DFT results

monoclinic Y₂TeSeF₂ [No. 12] was studied in DFT-HSE06 (remark: doubtful: it includes the strain energy of another functional's geometry), where its energy of mixing from YSeF and YTeF in the R-3m structure equals 10.00 meV/atom.